{"formula": "Pd8Fe", "sg": "I4/mmm, No. 139", "xc": "r2SCAN with spin–orbit coupling", "dimensionless magnetic hardness (κ)": 0.90, "upper bound on (BH)_max [kJ/m³]": 60, "net spin magnetization [T]": 0.55}
{"formula": "Cr4MgS8", "sg": "R-3m, No. 166", "xc": "r2SCAN with spin–orbit coupling", "dimensionless magnetic hardness (κ)": 0.72, "upper bound on (BH)_max [kJ/m³]": 48, "net spin magnetization [T]": 0.49}